Calculated properties

Formula	Symmetry	System	Functional	Remark	Magnetocrystalline anisotropy (positive for an easy axis) [meV/atom]	Magnetocrystalline anisotropy per volume (positive for an easy axis) [MJ/m³]
Fe4PtPdNi2	Cmmm	at a pressure of 5 GPa	PBEsol	doubtful	-0.077	-1.038